Calculated properties

crystal & space group & method & unit cell volume [Å³] & number of atoms in the cell \\
\hline
kermesite (Sb2OS2) & P-1 & r2SCAN+D4 & 450.0 & 20 \\